{"compound": "inverse spinel Fe₃O₄", "method": "AM05", "magnetic moment [μB/formula unit]": 3.99}